DFT results

With PET-OMat-S (machine-learned potential), we obtain for Sr2AgAl in P2_1/m, #11 (remark: doubtful: it relaxed to a cell whose proportions differ from the given one's by over 8%) a volume of the unit cell (Z = 2) of 266.1 Å³.